Calculated properties

GGA-PBEsol gives intermetallic AgZnIn2 (R-3m, #166) a calculated electronic band gap of 0.00 eV.

r2SCAN + spin-orbit coupling predicts that MgCrO4 (Cmcm) has an energy separation of the spin-split valence bands of 0.00 meV, a linear spin-splitting coefficient for holes of 0.00 eV Å, a conduction-band spin splitting Δc of 0.00 meV and a conduction band spin splitting parameter αc of 0.00 eV Å.